{"formula": "CrMg14Zn", "sg": "Amm2", "xc": "r2SCAN", "energy above the convex hull [meV/atom]": 51, "cohesive energy [eV per atom]": 1.77, "N(EF) [per eV per atom]": 0.32, "bare linear specific-heat coefficient γb [mJ/(mol K²)]": 12.0, "density ρ [g/cm³]": 2.22}
{"formula": "Ce2Cl8Na3", "sg": "C2/m", "xc": "r2SCAN+U", "energy above the convex hull [meV/atom]": 79, "N(EF) [per eV per atom]": 0.72, "bare linear specific-heat coefficient γb [mJ/(mol K²)]": 22.2, "density ρ [g/cm³]": 2.84}
{"formula": "InRhTm", "sg": "P-62m", "xc": "r2SCAN", "energy above the convex hull [meV/atom]": 8, "N(EF) [per eV per atom]": 0.56, "bare linear specific-heat coefficient γb [mJ/(mol K²)]": 3.96, "density ρ [g/cm³]": 10.49}
{"formula": "Ag2FeSe4Sn", "sg": "Pmn2_1", "measured": "Ag2FeSe4Sn (phase not stated): standard entropy 327 J/(mol K) (298 K, first of two phase regions, EMF of galvanic cells)", "xc": "r2SCAN+rVV10", "vibrational contribution to the entropy at 50 K [J/(mol K)]": 71.2, "vibrational contribution to the entropy at 100 K [J/(mol K)]": 152.8, "vibrational contribution to the entropy at 200 K [J/(mol K)]": 268.0, "vibrational contribution to the entropy at 298 K [J/(mol K)]": 343.2, "vibrational contribution to the entropy at 600 K [J/(mol K)]": 479.2, "vibrational contribution to the entropy at 1000 K [J/(mol K)]": 580.8}
{"formula": "CaGa2Mg", "sg": "P4/mmm", "xc": "r2SCAN", "energy above the convex hull [meV/atom]": 100, "cohesive energy [eV per atom]": 2.72, "N(EF) [per eV per atom]": 0.27, "bare linear specific-heat coefficient γb [mJ/(mol K²)]": 2.56, "density ρ [g/cm³]": 4.02}
{"formula": "LaCuGaAl", "sg": "R3m", "xc": "r2SCAN", "energy above the convex hull [meV/atom]": 102, "cohesive energy [eV per atom]": 4.05, "N(EF) [per eV per atom]": 0.54, "bare linear specific-heat coefficient γb [mJ/(mol K²)]": 5.08, "density ρ [g/cm³]": 5.88}
{"formula": "Ga2Sr3Zn", "sg": "Cmmm", "xc": "r2SCAN", "energy above the convex hull [meV/atom]": 89, "cohesive energy [eV per atom]": 2.41, "N(EF) [per eV per atom]": 0.59, "bare linear specific-heat coefficient γb [mJ/(mol K²)]": 8.34, "density ρ [g/cm³]": 4.42}
{"formula": "Cu7In3 with 5/12 substitution of In atoms by Pb", "xc": "r2SCAN", "remark": "it fails the test of stability", "volume change on formation from the elements [%]": -8.22, "formation enthalpy [eV/atom]": 0.0626, "energy above competing phases [eV/atom]": 0.085}